Mo(110) deposited on LiGaO2(010) by r2SCAN+rVV10 (remark: the interface didn't stay intact; this method failed a lab check: a work of adhesion's change between two substrates) => W_sep 2.17 J/m², effective work of adhesion min(W_sep, 2γ_metal) 2.17 J/m², Young's contact angle 111 °
I4/mcm KN3(101) on C2/m In2Ge2O7(110) by r2SCAN+rVV10 => W_sep 0.660 J/m², minimum atom–atom distance between film and substrate 2.18 Å, interface dipole Δ -0.818 eV
β-PbF2(111) covered by tetragonal BaNb7O9(001) by r2SCAN+rVV10 (remark: this method failed a lab check: work of separation) => W_sep 0.72 J/m²
P4/mmm TiAl(001) on I-42m Cu2HgSiTe4(001) by r2SCAN+rVV10 (remark: this method failed a lab check: work of separation) => W_sep 2.92 J/m²
cubic CoAl(100) covered by hexagonal VP(10-10) by r2SCAN+rVV10 => W_sep 4.95 J/m², minimum atom–atom distance between film and substrate 2.13 Å, contact potential 0.55 eV
monoclinic Al2O3(100) covered by tetragonal PbTiO3(100) by r2SCAN+rVV10 => W_sep 2.03 J/m², minimum atom–atom distance between film and substrate 1.94 Å, interface dipole Δ -0.647 eV
tetragonal AlInP2(100) [zincblende (110)] covered by cubic TiCoSb(110) by r2SCAN+rVV10 => W_sep 2.58 J/m², minimum atom–atom distance between film and substrate 2.22 Å, interface dipole Δ -0.24 eV
monoclinic Ba2ZnO3(001) covered by cubic AgBr(100) by r2SCAN+rVV10 => W_sep 0.896 J/m², minimum atom–atom distance between film and substrate 2.26 Å, interface dipole Δ 1.91 eV
orthorhombic Sb2Se3(100) covered by hexagonal Pt2Ge(10-11) by r2SCAN+rVV10 (remark: this method failed a lab check: work of separation) => W_sep 1.13 J/m²
tetragonal SnO2(101) covered by orthorhombic PtGe(011) by r2SCAN+rVV10 (remark: this method failed a lab check: work of separation) => W_sep 1.27 J/m²
tetragonal BaSe3(100) covered by SiC(110) [F-43m], fit 2 by r2SCAN+rVV10 => W_sep 1.27 J/m², minimum atom–atom distance between film and substrate 2.00 Å, interface dipole Δ 0.0639 eV
Pa-3 PtAs2(110) on I-42d CuInSe2(110) by r2SCAN+rVV10 => W_sep 1.23 J/m², minimum atom–atom distance between film and substrate 2.36 Å, interface dipole Δ -0.04 eV
P213 CoSi(110) on I4/mmm TiH2(112), fit 2 by r2SCAN+rVV10 => W_sep 2.32 J/m², minimum atom–atom distance between film and substrate 1.75 Å, contact potential 1.81 eV
cubic TiN(100) covered by Cu3Au-type PaIr3(100) by r2SCAN+rVV10 => W_sep 3.97 J/m², minimum atom–atom distance between film and substrate 2.07 Å, contact potential 2.39 eV
Pnma GeS(100) on R-3m Sb2Te2Se(0001) by r2SCAN+rVV10 => W_sep 0.348 J/m², minimum atom–atom distance between film and substrate 3.61 Å, interface dipole Δ 0.0476 eV
rhombohedral Al2O3(0001) covered by rhombohedral Y2C(0001) by r2SCAN+rVV10 (remark: this method failed a lab check: work of separation) => W_sep 1.64 J/m²
hexagonal Ru7B3(10-10) covered by C15 MgCu2(100) by r2SCAN+rVV10 => W_sep 3.80 J/m², minimum atom–atom distance between film and substrate 2.01 Å, contact potential -0.516 eV
cubic HfPdSn(110) covered by NaCl-type ThGe(100) by r2SCAN+rVV10 (remark: this method failed a lab check: work of separation) => W_sep 2.46 J/m²
Fm-3m LaTe(100) on Fm-3m SnTe(100) by r2SCAN+rVV10 (remark: this method failed a lab check: work of separation) => W_sep 0.961 J/m²
ε-GaSe(0001) covered by trigonal HfSe2(0001) by r2SCAN+rVV10 => W_sep 0.288 J/m², minimum atom–atom distance between film and substrate 3.84 Å, interface dipole Δ 0.0401 eV
cubic CuI(110) covered by cubic Li2Se(110) by r2SCAN+rVV10 => W_sep 0.777 J/m², minimum atom–atom distance between film and substrate 2.37 Å, interface dipole Δ -0.680 eV
cubic BaZrO3(100) covered by tetragonal BaHfN2(001), fit 3 by r2SCAN+rVV10 => W_sep 1.12 J/m², minimum atom–atom distance between film and substrate 2.24 Å, interface dipole Δ -1.72 eV
P6/mmm TaB2(0001) on Pbam Ru5Si3(010) by r2SCAN+rVV10 => W_sep 5.53 J/m², minimum atom–atom distance between film and substrate 2.47 Å, contact potential 0.24 eV
Nb(110) deposited on CdF2(111) by r2SCAN+rVV10 (remark: this method failed its lab check) => W_sep 2.14 J/m², effective work of adhesion min(W_sep, 2γ_metal) 2.14 J/m², Young's contact angle 98 °
orthorhombic LaYO3(100) covered by cubic Bi4Si3O12(110) by r2SCAN+rVV10 => W_sep 1.16 J/m², minimum atom–atom distance between film and substrate 2.05 Å, interface dipole Δ 0.811 eV
cubic Cs2PtCl6(111) covered by cubic LiCl(100), fit 2 by r2SCAN+rVV10 => W_sep 0.203 J/m², minimum atom–atom distance between film and substrate 3.04 Å, interface dipole Δ 0.202 eV
monoclinic Ga2O3(100) covered by kesterite Cu2ZnGeTe4(001) by r2SCAN+rVV10 => W_sep 0.49 J/m², minimum atom–atom distance between film and substrate 1.97 Å, interface dipole Δ 0.48 eV
cubic CsCl(110) covered by hexagonal Ni3N(0001) by r2SCAN+rVV10 (remark: this method failed a lab check: work of separation) => W_sep 0.56 J/m²
hexagonal Nb2AlC(0001) covered by cubic Ca(100) by r2SCAN+rVV10 => W_sep 2.10 J/m², minimum atom–atom distance between film and substrate 3.11 Å, contact potential -1.97 eV
monoclinic Li3TaO4(001) covered by orthorhombic RuAs2(101) by r2SCAN+rVV10 => W_sep 0.73 J/m², minimum atom–atom distance between film and substrate 1.94 Å, interface dipole Δ 0.97 eV
C2/m CuAl(11-2) on Fm-3m ZrO2(110) by r2SCAN+rVV10 (remark: this method failed a lab check: work of separation) => W_sep 1.56 J/m²
cubic MgAg(100) covered by cubic V3Sb(100) by r2SCAN+rVV10 => W_sep 2.27 J/m², minimum atom–atom distance between film and substrate 2.49 Å, contact potential -0.755 eV